Calculated properties

compound & space group & case & method & remark & result & measured \\
\hline
InIrLa$_2$ & Cmcm, No. 63 & - & r2SCAN & - & ε$_2$^inter(0.5 eV) 63; ε$_2$^inter(0.75 eV) 42; ε$_2$^inter(1 eV) 31; ε$_2$^inter(1.25 eV) 25; ε$_2$^inter(1.5 eV) 18; ε$_2$^inter(2 eV) 12 & - \\
CaGeO3 & I41/a & Li on Ca's site, site 8c at 0 0 0 & r2SCAN with HSE06 band edges & - & emission FWHM at room temperature for electron capture in charge state 0 0.69 eV & - \\
Ge$_2$Sn & I4$_1$/amd, No. 141 & - & r2SCAN & - & DOS near E$_F$ (about ±0.2 eV) 0.043 states/eV per atom & - \\
Nb$_8$Ta & I4/mmm, No. 139 & - & r2SCAN & - & Ta 5d PDOS per atom integrated over occupied states 3.9; band center ε_5d − E$_F$ of occupied Ta states -1.68 eV; Nb 4d PDOS per atom integrated over occupied states 4.2; band center ε_4d − E$_F$ of occupied Nb states -1.64 eV & - \\
spinel Cu$_2$GeO$_4$(112) surface & - & outermost layer half a plane of O, subsurface half a plane of Cu, half a plane of O and O, from the bulk band edges & r2SCAN & - & surface ionization potential (IP) 6.92 eV & - \\
Cu3PSe4 & P-43m & - & r2SCAN & - & Poisson's ratio from the Hill-averaged bulk and shear moduli 0.336; polycrystalline longitudinal elastic wave velocity v$_l$ 4.416 km s⁻¹; transverse elastic wave velocity in the polycrystal 2.197 km s⁻¹; Debye characteristic temperature from elastic data 268.1 K & - \\
alpha-Al2O3 & R-3c & interstitial Cu & DD-RSH-CAM & further charges may be stable & ZPL position for electron capture by a center of charge +2 5.07 eV; relaxation energy for electron capture in charge state +2 1.62 eV; mean energy of the phonons coupled to electron capture by a center of charge +2 91 meV; Huang–Rhys factor S (lower bound, electron capture, q = +2) 17.9; classical barrier height E$_b$ for radiationless electron capture at defect charge +2 1.84 eV; PL band maximum ħω_max for radiative capture of a CBM electron in charge state +2 3.45 eV & - \\
AgLi$_2$Pb & F-43m, No. 216 & - & PBEsol with spin–orbit coupling & - & (1/ρ)(dρ/dT) at room temperature 0.36 % per K; electrical resistivity at 77 K 3.2 μΩ·cm; ρ$_{wire}$ (8 nm, 300 K, best of three axes) 31 μΩ·cm; current-weighted average electron MFP ⟨ℓ⟩ at room temperature 8.8 nm; transport relaxation time τ$_{tr}$ (Drude model, 300 K) 9.3 fs; electronic contribution to the thermal conductivity at room temperature (Wiedemann–Franz law) 45 W m⁻¹ K⁻¹ & - \\
C$_8$H$_3$Cl$_2$CuNO$_4$ & P2$_1$/c, No. 14 & - & r2SCAN+rVV10 & - & average QTAIM atomic volume of Cu 10.1 Å3; average QTAIM atomic volume of C 8.4 Å3; average QTAIM atomic volume of O 15.1 Å3; average QTAIM atomic volume of N 20.8 Å3; average QTAIM atomic volume of H 5.7 Å3; average QTAIM atomic volume of Cl 30.0 Å3 & - \\
Al$_2$Se$_2$Te$_2$Zn & P1, No. 1 & - & r2SCAN+rVV10 & - & shortest Al–Se distance 2.41 Å; shortest Zn–Se distance 2.48 Å; shortest Al–Te distance 2.61 Å & - \\
B$_2$F$_{10}$HYb & P2$_1$/m, No. 11 & - & r2SCAN & - & electric field gradient V$_{zz}$ at H 3.17 ×10²¹ V/m²; asymmetry parameter η of the H EFG tensor 0.04; magnitude of e²qQ/h at the H site 0.219 MHz; highest nuclear quadrupole resonance frequency of hydrogen 0.166 MHz & - \\
Co$_2$CrFe & P4/mmm, No. 123 & - & r2SCAN & - & modulus of elasticity in shear 101 GPa; Young's modulus E 251 GPa; Poisson ratio 0.24; theoretical density 8.21 g cm⁻³; hydrostatic bulk modulus 162 GPa; universal anisotropy factor A$_U$ 1.7 & - \\
CuMgTiZn & F-43m, No. 216 & ε$_{biax}$ = +1% in the (110) plane & SevenNet-l3i5 (machine-learned potential) & - & lowest Γ-point phonon frequency excluding acoustic modes (imaginary reported as negative) 114.4 1/cm & - \\
F-43m GaAs(111)B on P-3m1 CaZn2As2(0001) & - & - & r2SCAN+rVV10 with HSE06 band edges & - & VBO (GaAs relative to CaZn$_2$As$_2$) -0.02 eV; CBO (GaAs relative to CaZn$_2$As$_2$) 0.07 eV & - \\
rock-salt titanium(III) nitride(100) surface & - & - & r2SCAN & - & surface energy per unit area 1.52 J/m^2 & - \\
HfIrPtNi & Pmmm & - & rMS-RPBEl & - & spin polarization near the Fermi level -38.48 %; largest on-site spin moment 0.461 Bohr magnetons & - \\
Au$_3$CoTi$_4$ & P4/mmm, No. 123 & - & PBEsol+DMFT & - & largest lasting magnetic moment of any d shell in the paramagnetic regime 0.619 Bohr magnetons; highest instantaneous on-site magnetic moment of the d electrons 1.721 Bohr magnetons; quasiparticle mass enhancement 1/Z 1.534 & - \\
Fd-3m Ge(110) on F-43m GaP(110) & - & - & r2SCAN+rVV10 & - & VBO (Ge relative to GaP) 1.06 eV & the interface of Ge with GaP: valence band offset 0.8 eV (in size, (110) face, amorphous Ge on GaP(110), photoemission) \\
CrSnAsO6 & P42nm & - & r2SCAN+U & - & shortest As–O distance 1.84 Å; shortest Cr–O distance 1.98 Å; shortest Sn–O distance 2.04 Å & - \\
stannic selenide & I-42d, No. 122 & - & r2SCAN and r2SCAN+rVV10 & - & largest electro-optic tensor element r$_{ij}$ 12.3 pm/V; (n³r)_max 229 pm/V; largest electro-optic n³r normalised to the permittivity along the field 21.3 pm/V & - \\
Ge$_2$RhSiSr & I4mm, No. 107 & neutral Rh self-interstitial, 25-atom simulation cell & r2SCAN+D3(BJ) & - & DOS near E$_F$ (about ±0.4 eV) 0.385 states/eV per atom & - \\
SnReSe4 & C2/m & - & r2SCAN+rVV10 & - & E$_f$ -0.26 eV atom⁻¹ & - \\
Cs$_2$F$_6$NiS & I4/mmm, No. 139 & - & r2SCAN+U & - & hole effective mass in the ab plane 29 m₀; c-axis hole effective mass 35 m₀ & - \\
aluminium iodate & P6$_3$, No. 173 & hole-type charge carriers & r2SCAN with spin–orbit coupling & The holes are so heavy that they may hop rather than move in bands, which the calculation assumes & maximum S²σ/τ at room temperature 6.5 ×10¹⁰ W/(m K² s); maximum S²σ/τ at 600 K 6.9 ×10¹⁰ W/(m K² s); maximum S²σ/τ at 900 K 7.7 ×10¹⁰ W/(m K² s) & - \\